DFT results

| Crystal | Space group | Theory | Remark | Result |
|---|---|---|---|---|
| Mn2AsPO7 | Cm | r2SCAN+U | - | G 44.5 GPa; modulus of elasticity 118 GPa; Poisson's ratio 0.32; density ρ 4.10 g/cc; B 106 GPa; universal anisotropy index A^U 0.59 |
| orthorhombic CaGeO3 perovskite | - | r²SCAN | without LO-TO splitting | highest phonon wavenumber at q = 0 (without LO–TO splitting) 794 cm^-1 |
| MnRh6Sn | P4/mmm | r²SCAN | - | N_3d(EF) of Mn in states/(eV·Mn atom) 0.57; N_4d(EF) of Rh in states/(eV·Rh atom) 0.91; N_5s(EF) of Sn in states/(eV·Sn atom) 0.084; N_5p(EF) of Sn in states/(eV·Sn atom) 0.12 |
| CaAu3Sn2(301) surface | Pnma | r²SCAN | - | electron work function 4.2 eV |
| NiCN2 | P-6m2 | AM05 | - | largest atomic spin magnetic moment 0.000 μ_B |
| BaIr2Ga9 | P6/mmm | r²SCAN | - | N_5d(EF) of Ba in states/(eV·Ba atom) 0.17; N_5d(EF) of Ir in states/(eV·Ir atom) 0.13; N_4s(EF) of Ga in states/(eV·Ga atom) 0.020; N_4p(EF) of Ga in states/(eV·Ga atom) 0.12 |
| Sc5CS5 | C2/m | r²SCAN | - | bare plasma frequency ωpl 2.86 eV; root-mean-square Fermi velocity 5.16 ×10⁵ m/s; ρ·λ 32.0 ×10⁻¹⁶ Ω m²; minimum plasma energy ħω_p 2.53 eV; max. plasma freq. 3.28 eV; ρλ product along the best axis 25.3 ×10⁻¹⁶ Ω m² |
| Nb3S | I-42m | r²SCAN | - | real part ε1 of the complex permittivity for 633 nm light -0.94; absorptive part ε2 of the complex permittivity for 633 nm light 34 |